{"formula": "NdSH", "sg": "P4/nmm", "xc": "SevenNet-0 (machine-learned potential)", "unit cell volume [Å³]": 104.2, "number of formula units Z": 2, "volume per atom [Å³]": 17.37}
{"formula": "BaPdO₂", "sg": "P4/mmm", "xc": "DFT-LDA", "volume of the unit cell (Z = 1) [Å³]": 60.50}
{"formula": "YCo₆", "sg": "I4/mmm", "xc": "r2SCAN meta-GGA", "volume of the conventional unit cell (14 atoms) [Å³]": 180.5}
{"formula": "SrMg₁₁Al", "sg": "C2/m", "xc": "r2SCAN meta-GGA", "cell volume (Z = 2) [Å³]": 625.8}
{"formula": "Fe₂Ni₃Pd₂", "sg": "C2/m", "xc": "r2SCAN meta-GGA", "unit cell volume [Å³]": 173.2, "number of atoms in the cell": 14}
{"formula": "cubic LaAlO₃", "xc": "SevenNet-l3i5+D3(BJ) (machine-learned potential)", "unit-cell volume (Z = 1) [Å³]": 54.22}
{"formula": "AgCuC₂", "sg": "C2/m", "xc": "SOGGA", "unit-cell volume (8 atoms) [Å³]": 89.71}
{"formula": "CrO", "sg": "P4₂/mmc", "xc": "r²SCAN+U", "unit-cell volume [Å³]": 47.04, "number of formula units Z": 2}